DFT results

formula; symmetry; method; result
ε-bismuth oxide; Pccn; PET-MAD-S 1.6 (machine-learned potential); "cell volume V 358.9 Å³; number of formula units Z 4"
NbScN2; P21/m; r2SCAN; cell volume V (Z = 2) 87.44 Å³
CaO3; Aea2; r2SCAN; "cell volume V 192.8 Å³; number of atoms in the cell 16; volume per atom 12.05 Å³"
CuBiF8; P-1; HSE06+D3; "cell volume V 277.2 Å³; number of atoms in the cell 20; volume per atom 13.86 Å³"
Sn3GaMg4Ba2; P-4m2; r2SCAN; "cell volume V 285.0 Å³; number of formula units Z 1; volume per atom 28.50 Å³"
Y2Sc2AlInN6; P2/m; r2SCAN; "cell volume V 148.0 Å³; number of atoms in the cell 12; volume per atom 12.33 Å³"
Ga3InAs3N; Pm; HSE06; "cell volume V (8 atoms) 166.0 Å³; volume per atom 20.75 Å³"
NaTaN2; Pna21; r2SCAN; cell volume V (Z = 4) 248.3 Å³
Ti2ON2; P1; r2SCAN; "cell volume V (40 atoms) 419.2 Å³; volume per atom 10.48 Å³"
Cs3LuCl3Br3; R3m; PBE; "cell volume V (hexagonal axes, Z = 3) 1340 Å³; volume per atom 44.65 Å³"
Sr3STe2; I4/mmm; rev-vdW-DF2; "cell volume V 405.1 Å³; number of formula units Z 2"
C2H4N2Te2; P21/c; rVV10; "cell volume V 317.2 Å³; number of formula units Z 2; volume per atom 15.86 Å³"
Ti2SrCaO6; Pmm2; PBE; "cell volume V (10 atoms) 122.7 Å³; volume per atom 12.27 Å³"
Ti2O3S; C2; PBEsol; cell volume V (Z = 16) 1368 Å³
CuGaS2; P3m1; LAK; cell volume V (Z = 1) 70.75 Å³
In6CdMg2Ge3P12; I-42m; r2SCAN; "cell volume V 1149 Å³; number of formula units Z 2"
Al4InP3As2; I-4m2; PET-OMAD-S (machine-learned potential); "cell volume V 446.2 Å³; number of formula units Z 2; volume per atom 22.31 Å³"
Au5Cu3Sn8; C2/m; PBE; "cell volume V 706.9 Å³; number of formula units Z 2; volume per atom 22.09 Å³"
rubidium telluride; Pnma; HSE06+D3; "cell volume V (12 atoms) 504.6 Å³; volume per atom 42.05 Å³"
SnPd3Mg2; P-3m1; PBEsol; "cell volume V (6 atoms) 96.98 Å³; volume per atom 16.16 Å³"
cubic WCaSr2O6; -; PET-MAD-S 1.6+D3(BJ) (machine-learned potential); "cell volume V 557.6 Å³; number of atoms in the cell 40"
In2Au4Sm; I4/mmm; r2SCAN; cell volume V (Z = 2) 287.4 Å³
sodium tetrachlorogallate; P212121; r2SCAN+rVV10; "cell volume V 596.2 Å³; number of formula units Z 4"
Ni2SeO; Fmmm; PET-MAD-S 1.6 (machine-learned potential); cell volume V (Z = 8) 437.7 Å³